Computed values

KPt$_3$Si (space group Cmcm) was studied in DFT (r2SCAN), where its density equals 8.65 g/cm³, its cohesive energy equals 4.82 eV/atom and its states at Fermi level equals 0.33 per eV per atom.